{"compound": "Ni6Pd2Sn3Sb", "space_group": "Pmm2", "system": "+0.5% uniaxial strain along [001]", "method": "SevenNet-l3i5 (machine-learned potential)", "strain-induced change in total energy [meV atom⁻¹]": 0.142, "axial stress under uniaxial loading (tensile positive) [GPa]": 0.563}
{"compound": "CoYLa2Sr", "space_group": "P4/mmm", "method": "r²SCAN", "electron population outside the atomic regions per formula unit": 0.04}
{"compound": "Nb3Te0.5Sn0.5", "space_group": "Pm-3n", "system": "random alloy", "method": "r²SCAN", "ΔE_f [eV atom⁻¹]": -0.27}
{"compound": "La7PN5", "space_group": "Cmcm", "method": "r²SCAN", "La–N nearest-neighbor distance [Å]": 2.37, "La–P nearest-neighbor distance [Å]": 2.95}
{"compound": "SrZn6", "space_group": "Pnma", "method": "r²SCAN", "ω_p [eV]": 3.49, "rms electron group velocity at E_F [×10⁵ m/s]": 5.58, "ρ·λ [×10⁻¹⁶ Ω m²]": 24.8, "min. plasma freq. [eV]": 2.69, "plasma frequency along the direction where it is highest [eV]": 3.84, "electrical resistivity times electron mean free path (ρ·λ) for transport along the best axis [×10⁻¹⁶ Ω m²]": 20.3}
{"compound": "SrIn2Ga2", "space_group": "I4/mmm", "method": "r²SCAN", "mean imaginary dielectric constant ε₂ due to interband transitions at wavelengths of 800 to 2500 nm": 26}
{"compound": "Yb2S3", "space_group": "Pnma", "method": "r²SCAN", "Yb–S nearest-neighbor distance [Å]": 2.71}
{"compound": "Al9Cu4Ni2", "space_group": "P-3m1", "system": "neutral native Ni interstitial, 45-atom cell, from the pure elements", "method": "OFR2", "remark": "doubtful: it includes the strain energy of another functional's geometry", "formation enthalpy [eV]": -0.94}
{"compound": "Ba3P2", "space_group": "Ia-3", "method": "r2SCAN+rVV10", "electron effective mass m_n* (density of states) [m_e]": 0.33, "N_C (300 K) [cm⁻³]": 4.8e+18, "energy separation between the two lowest conduction bands [eV]": 0.31, "valence-band hole effective mass [m_e]": 5.1, "hole DOS mass m_dh [m_e]": 7.8, "effective valence band density of states (300 K) [cm⁻³]": 5.5e+20}
{"compound": "Fe2MgYO6", "space_group": "P1", "method": "r2SCAN+U", "electron effective mass m_n* (density of states) [m_e]": 2.4, "N_C (300 K) [cm⁻³]": 9.4e+19, "energy separation to the next conduction band of the same spin [eV]": 1.41, "energy of the opposite-spin conduction band minimum above the CBM [eV]": 0.02, "valence-band hole effective mass [m_e]": 1.8, "hole DOS mass m_dh [m_e]": 2.6}
{"compound": "CrHgO2", "space_group": "R-3m", "method": "r²SCAN", "density ρ [g/cm³]": 8.905, "average nearest-neighbor distance [Å]": 2.112, "lattice parameter a [Å]": 2.935, "c-axis length [Å]": 21.34, "mean distance between the mercury site and the 2 closest atoms [Å]": 2.581}
{"compound": "Mo6TaHf", "space_group": "Amm2", "method": "r²SCAN", "stiffness matrix element C44 [GPa]": 70.4, "stiffness matrix element C55 [GPa]": 133, "stiffness matrix element C66 [GPa]": 75.5}
{"compound": "NbSi2N4", "space_group": "R3m", "system": "double counting: following, bands: r2scan, kelvin: 600, wavelength: 633", "method": "r2SCAN+DMFT at 600 K with no U on the anions", "band gap in the paramagnetic state (DMFT optics) [eV]": 0.0, "DMFT reflectance at 633 nm [%]": 19, "absorption coefficient at a wavelength of 633 nm from dynamical mean-field theory [per μm]": 9.0, "DMFT optical spectral weight below 0.5 eV relative to band theory [%]": 83, "solar absorptance α_s of the smooth metallic surface (DMFT) [%]": 79, "DMFT luminous transmittance of a 10 nm thick film [%]": 78}
{"compound": "La2IrGa2", "space_group": "C2/m", "method": "r²SCAN", "bare intraband plasma frequency ħω_p [eV]": 3.00, "lowest of the three principal unscreened plasma energies [eV]": 2.09, "lowest plasmon energy [eV]": 12.78, "−Re(ε)/Im(ε) at a wavelength of 633 nm": 0.33, "absorptance averaged over the solar spectrum in the opaque limit [%]": 44, "visible transmittance T_vis at a film thickness of 10 nm [%]": 35}
{"compound": "K3TlTh2S6", "space_group": "C2/m", "method": "r2SCAN+rVV10", "electron effective mass m_n* (density of states) [m_e]": 1.8, "N_C (300 K) [cm⁻³]": 6.1e+19, "energy separation between the two lowest conduction bands [eV]": 0.33, "valence-band hole effective mass [m_e]": 1.5, "hole DOS mass m_dh [m_e]": 1.7, "effective valence band density of states (300 K) [cm⁻³]": 5.7e+19}
{"compound": "ZnLaCl5", "space_group": "C2/c", "method": "r2SCAN+rVV10", "energy above the hull (EAH) [meV atom⁻¹]": 126, "energy of cohesion [eV atom⁻¹]": 3.91, "density ρ [g/cm³]": 2.91}
{"compound": "SnAu2Ho2", "space_group": "P4_2/mnm", "method": "r²SCAN", "bare intraband plasma frequency ħω_p [eV]": 3.34, "lowest of the three principal unscreened plasma energies [eV]": 2.82, "lowest plasmon energy [eV]": 14.09, "absorptance averaged over the solar spectrum in the opaque limit [%]": 37, "visible transmittance T_vis at a film thickness of 10 nm [%]": 20, "spectral width of the indefinite-permittivity range [eV]": 0.00}
{"compound": "Nb14PtGa", "space_group": "Cmmm", "method": "r²SCAN", "G [GPa]": 46.7, "Young modulus [GPa]": 129, "Poisson coefficient": 0.38, "density ρ [g/cm³]": 9.23, "bulk modulus −V(∂P/∂V) [GPa]": 183, "A^U": 0.20}
{"compound": "SnPdZr", "space_group": "F-43m", "method": "r²SCAN", "electronic part of the relative permittivity at the r²SCAN level": 18.29}
{"compound": "CdMgTe2", "space_group": "P-4m2", "method": "WC", "elastic Debye temperature θ_D [K]": 164.2}
{"compound": "CoSrAs2", "space_group": "Cmcm", "method": "r2SCAN with spin–orbit coupling", "MAE density [MJ/m³]": 0.21}
{"compound": "Ag2GaAl4", "space_group": "R-3m", "method": "r²SCAN", "bulk elastic modulus [GPa]": 93}
{"compound": "GaPt2Ca2Ge3", "space_group": "Cm", "method": "r²SCAN", "DOS at the Fermi level [per eV per atom]": 0.34}
{"compound": "GaIrRuFe", "space_group": "F-43m", "method": "r²SCAN", "G [GPa]": 121, "Young modulus [GPa]": 312, "Poisson coefficient": 0.29, "density ρ [g/cm³]": 12.9, "bulk modulus −V(∂P/∂V) [GPa]": 249, "A^U": 0.24}